Computed values

Q: What does GGA-PBEsol give for Cr3Co6In2Ga (space group Immm)?
A: The volume of the conventional unit cell (24 atoms) is 293.8 Å³.

Q: What does PET-MAD-S 1.6 (machine-learned potential) give for Na3WO3F3 (space group R3)?
A: The volume of the conventional unit cell (hexagonal axes) is 394.7 Å³ and the number of atoms in the cell is 30.

Task: estimate the PET-MAD-S 1.6 (machine-learned potential) result for GaN6Sc5 (space group C2/m).
Answer: volume of the conventional unit cell 264.7 Å³ and number of atoms in the cell 24

Task: estimate the PET-OMat-S (machine-learned potential) result for Ni (space group I4/mmm).
Answer: volume of the conventional unit cell 21.72 Å³ and number of atoms in the cell 2

Q: What does HSE give for N2O3Ti3 (space group Cmcm)?
A: The volume of the conventional unit cell is 362.2 Å³, the number of formula units Z is 4 and the volume per atom is 11.32 Å³.

Q: What does r²SCAN+rVV10 give for RbCrI3 (space group P-1)?
A: The volume of the conventional unit cell is 399.7 Å³ and the number of formula units Z is 2.

Task: estimate the PET-OMat-S (machine-learned potential) result for B4P3Sb (space group I-42m).
Answer: volume of the conventional unit cell 210.4 Å³ and number of atoms in the cell 16

Q: What does HSE give for La5Li3O12Sr3 (space group Pm)?
A: The volume of the conventional unit cell (69 atoms) is 983.2 Å³ and the volume per atom is 14.25 Å³.

Task: estimate the r²SCAN result for As4MgMn5 (space group P-3m1).
Answer: volume of the conventional unit cell 190.8 Å³ and number of atoms in the cell 10

Task: estimate the MACE-MPA-0+D3(BJ) (machine-learned potential) result for CdSTe4Zn4 (space group Imm2).
Answer: volume of the conventional unit cell 554.8 Å³ and number of atoms in the cell 20

Task: estimate the r²SCAN result for Cu2NbTi (space group P-6m2).
Answer: volume of the conventional unit cell (Z = 1) 58.71 Å³

Q: What does PET-OMat-S (machine-learned potential) give for In3Pd2PtTi3 (space group P-62m)?
A: The volume of the conventional unit cell is 162.6 Å³ and the number of atoms in the cell is 9.

Q: What does HSE give for NiO6Sc3 (space group P-1)?
A: The volume of the conventional unit cell (Z = 2) is 222.6 Å³.

Task: estimate the r²SCAN result for Sc6ZrNb (space group Pmm2).
Answer: volume of the conventional unit cell (Z = 1) 185.7 Å³ and volume per atom 23.21 Å³

Task: estimate the LDA result for HgNa4P2 (space group R-3m).
Answer: volume of the conventional unit cell (hexagonal axes, Z = 3) 518.0 Å³

Q: What does r²SCAN give for Fe12Th (space group P6/mmm)?
A: The volume of the conventional unit cell is 175.1 Å³ and the number of atoms in the cell is 13.

Q: What does revPBE give for Al2NP (space group R3m)?
A: The volume of the conventional unit cell (hexagonal axes, 12 atoms) is 184.5 Å³.

Task: estimate the PET-OMat-S (machine-learned potential) result for O8SSeTe2 (space group Cm).
Answer: volume of the conventional unit cell 391.7 Å³ and number of atoms in the cell 24

Q: What does r²SCAN+U give for CrO6VZr (space group P42nm)?
A: The volume of the conventional unit cell is 193.7 Å³ and the number of formula units Z is 2.

Task: estimate the GGA-PBEsol result for Au3BaGa (space group I4mm).
Answer: volume of the conventional unit cell 230.4 Å³ and number of atoms in the cell 10

Task: estimate the r²SCAN result for AgGaSTe (space group I212121).
Answer: volume of the conventional unit cell 411.4 Å³, number of atoms in the cell 16 and volume per atom 25.71 Å³

Task: estimate the EAM (force field) result for TaAl4 (space group C2/m) (remark: doubtful: it relaxed to a cell whose proportions differ from the given one's by over 8%).
Answer: volume of the conventional unit cell (Z = 2) 169.2 Å³

Task: estimate the LDA result for B1 indium nitride.
Answer: volume of the conventional unit cell (Z = 4) 99.18 Å³ and volume per atom 12.40 Å³

Q: What does PET-MAD-S 1.6+D3(BJ) (machine-learned potential) give for Mg2Zn2S3Se (space group R3m)?
A: The volume of the conventional unit cell (hexagonal axes) is 517.1 Å³ and the number of formula units Z is 3.

Q: What does SevenNet-0 (machine-learned potential) give for RuNi3Si4 (space group Pm)?
A: The volume of the conventional unit cell (8 atoms) is 101.1 Å³ and the volume per atom is 12.64 Å³.

Q: What does PET-OMAD-S (machine-learned potential) give for AsHg2I (space group R3m)?
A: The volume of the conventional unit cell (hexagonal axes) is 398.3 Å³ and the number of formula units Z is 3.

Q: What does r²SCAN+U give for CsCuCoF7 (space group Pc)?
A: The volume of the conventional unit cell is 290.0 Å³, the number of atoms in the cell is 20 and the volume per atom is 14.50 Å³.

Task: estimate the r²SCAN result for calcium pyroantimonate (space group C2/m).
Answer: volume of the conventional unit cell 354.8 Å³ and number of formula units Z 2

Task: estimate the r²SCAN result for GeNaO3Rb (space group Pna21).
Answer: volume of the conventional unit cell 368.2 Å³ and number of atoms in the cell 24

Task: estimate the r²SCAN result for Nb2Pb4Sb4TaV (space group I4mm).
Answer: volume of the conventional unit cell 561.7 Å³ and number of formula units Z 2

Q: What does GGA-PBEsol give for tantalum nitride (space group P63mc)?
A: The volume of the conventional unit cell is 51.21 Å³, the number of formula units Z is 2 and the volume per atom is 12.80 Å³.

Task: estimate the LAK result for GaInN2 (space group R-3m).
Answer: volume of the conventional unit cell (hexagonal axes) 135.4 Å³ and number of formula units Z 3